{"formula": "BaZn2O3", "sg": "#36", "xc": "r2SCAN meta-GGA", "cell volume (Z = 4) [Å³]": 358.8}
{"formula": "HgGa4As4S", "sg": "#82", "xc": "r²SCAN+rVV10", "cell volume (Z = 2) [Å³]": 460.8}
{"formula": "PtAl4Si", "sg": "P4/mmm", "xc": "optB88-vdW", "cell volume [Å³]": 106.6, "number of formula units Z": 1}
{"formula": "CuIr3", "sg": "#65", "xc": "DFT (PBEsol)", "cell volume [Å³]": 108.6, "number of atoms in the cell": 8}